[DFT (r2SCAN)] YScCu2Ga2 in P-3m1: unit cell volume (Z = 1) = 106.6 Å³
[PET-OMat-S (machine-learned potential)] ZrRuPtSi2 in I-4m2: cell volume (Z = 2) = 158.4 Å³
[DFT (r2SCAN)] Ni2GaAs in P21/c: unit-cell volume (16 atoms) = 214.6 Å³
[DFT (r2SCAN)] PbTi4O9 in C2: conventional cell volume = 384.5 Å³, number of atoms in the cell = 28